formula; space group; method; remark; result
gadolinium thiophosphate; I41/acd; r2SCAN; -; net moment 0.00 μB/formula unit
Cs2NbVBr6; P-3m1; r2SCAN+U+rVV10; -; net magnetisation 6.0 μB per formula unit
Fe5Pt2PdNi2; Pmmm; HSE06; "doubtful: the cells may be in different spin or electronic states, so their differences needn't come from the stated change; another spin order may be lower"; net moment per formula unit 18.51 μB
LaF2; P63/mmc; HSE06+D3; -; total magnetic moment per formula unit 0.00 μB